{"formula": "Sn3InBa2", "sg": "Cm, #8", "xc": "DFT-PBEsol", "bulk modulus B [GPa]": 35}